PBE0 run on c-BN, Be atom occupying a B lattice site complexed with the N vacancy (BeB–VN) finished: transition level above valence band (+2/+1) = 1.40 eV, transition level above valence band (+1/0) = 1.56 eV, transition level above valence band (0/-1) = 5.57 eV
HSE run on GaAlP2 in P-4m2, Si atom occupying an Al lattice site (SiAl) finished: transition level above valence band (+1/0) = 2.22 eV, transition level below conduction band (+1/0) = 0.07 eV
HSE run on amorphous YO (atomic ratio Y:O = 40:60), Sr atom occupying an Y site (SrY), arithmetic mean over sites (remark: this method failed its lab check; a learned potential made the glass) finished: transition level above valence band (0/-1) = 1.02 eV, transition level below conduction band (0/-1) = 4.17 eV
r2SCAN+rVV10 with HSE06 band edges run on As2Se3 in P-1, Se antisite on the As site (SeAs), 2i site at (0.39, 0.69, 0.67) finished: transition level above valence band (0/-1) = 0.87 eV, transition level below conduction band (0/-1) = 1.03 eV
r2SCAN with HSE06 band edges run on Li2Pt(IO3)6 in P3, Pt self-interstitial (Pt_i) (remark: further charges may be stable) finished: transition level above valence band (+4/+2) = 0.89 eV, transition level below conduction band (+4/+2) = 2.65 eV, transition level above valence band (+2/+1) = 2.02 eV, transition level below conduction band (+2/+1) = 1.52 eV, transition level above valence band (+1/0) = 2.57 eV, transition level below conduction band (+1/0) = 0.96 eV
HSE run on ScWN3 in P2_1/m, C atom occupying a N lattice site (CN), 2e Wyckoff site, (x, y, z) = (0.63, 0.25, 0.11) finished: transition level above valence band (0/-1) = 0.93 eV, transition level below conduction band (0/-1) = 1.66 eV
r2SCAN with HSE06 band edges run on Lu4Zr3O12 in P1, Zr antisite on the Lu site (ZrLu), on the 1a site, fractional coordinates 0.09, 0.55, 0.25 (remark: further charges may be stable) finished: transition level above valence band (+1/0) = 5.00 eV, transition level below conduction band (+1/0) = 0.95 eV
r2SCAN with HSE06 band edges run on Ca3AlP3 in Pnma, Co atom occupying an Al lattice site (CoAl) finished: transition level above valence band (-1/-2) = 1.49 eV, transition level below conduction band (-1/-2) = 0.07 eV
HSE run on theta-Al2O3, Mg atom occupying an Al lattice site complexed with a N atom occupying an O lattice site (MgAl–NO) (remark: Mg_Al–N_O(+3) has rearranged away from the named sites; the host may rearrange around Mg_Al–N_O(+3)) finished: transition level above valence band (+3/+2) = 0.39 eV, transition level below conduction band (+3/+2) = 6.18 eV
HSE run on zincblende SiC, C antisite on the Si site complexed with an interstitial H atom (C_Si–H_i) finished: transition level above valence band (+1/0) = 1.48 eV, transition level below conduction band (+1/0) = 0.75 eV
r2SCAN with HSE06 band edges run on M-type LuTaO4, Ti atom occupying a Ta lattice site (TiTa) finished: transition level above valence band (0/-1) = 1.03 eV, transition level below conduction band (0/-1) = 4.69 eV, transition level above valence band (-1/-2) = 5.18 eV, transition level below conduction band (-1/-2) = 0.53 eV
r2SCAN with HSE06 band edges run on beta-K2CO3, O self-interstitial (O_i) finished: transition level above valence band (0/-1) = 2.28 eV, transition level below conduction band (0/-1) = 3.52 eV, transition level above valence band (-1/-2) = 3.35 eV, transition level below conduction band (-1/-2) = 2.45 eV